Simulation summary

MoCr3Al2C2 (P3m1) by r2SCAN → cell volume V 92.04 Å³, number of atoms in the cell 8, volume per atom 11.50 Å³
BaBe8As2P4 (I-4m2) by r²SCAN+rVV10 → unit-cell volume 453.6 Å³, number of atoms in the cell 30, volume per atom 15.12 Å³
RbAlF4 (I-42m) by PBE → unit-cell volume 255.0 Å³, number of formula units Z 2
rock-salt AlP by GFN1-xTB (tight binding) → unit cell volume 138.7 Å³, number of formula units Z 4, volume per atom 17.34 Å³
rhombohedral indium sulfide (In2S3) (#166) by LDA → volume of the conventional unit cell (hexagonal axes) 319.6 Å³, number of atoms in the cell 15, volume per atom 21.31 Å³
tetragonal Sr2CaSiO (#123) by r2SCAN → cell volume 119.8 Å³, number of formula units Z 1, volume per atom 23.96 Å³
rhombohedral La8P3Te3S (#166) by r²SCAN+rVV10 → cell volume (hexagonal axes) 1421 Å³, number of atoms in the cell 45
SrMg4Sb2Te2 (R-3m) by r²SCAN+rVV10 → unit cell volume (hexagonal axes, Z = 3) 764.6 Å³, volume per atom 28.32 Å³
tetragonal In6P3As2Sb (#115) by TM → cell volume V 332.4 Å³, number of formula units Z 1, volume per atom 27.70 Å³
willemite-II Si3N4 (#220) by SevenNet-0 (machine-learned potential) → unit-cell volume 272.5 Å³, number of atoms in the cell 28, volume per atom 9.733 Å³
Ni6IrAl6Si2 (R-3m) by OFR2 → unit cell volume (hexagonal axes, 45 atoms) 554.9 Å³
NaPrTc2O6 (Pmn21) by r2SCAN → volume of the unit cell 236.4 Å³, number of formula units Z 2, volume per atom 11.82 Å³
rhombohedral Ga4PN2Sb (#160) by PBEsol → unit cell volume (hexagonal axes) 406.2 Å³, number of formula units Z 3
monoclinic Ba2PtCu intermetallic (#11) by PET-OMAD-S (machine-learned potential) → unit cell volume (8 atoms) 232.3 Å³
Si5C3 (P-4m2) by r2SCAN → cell volume V 106.8 Å³, number of atoms in the cell 8
tetragonal silver manganese arsenide (Ag7MnAs4) (#111) by MACE-MPA-0 (machine-learned potential) → unit cell volume (Z = 1) 254.8 Å³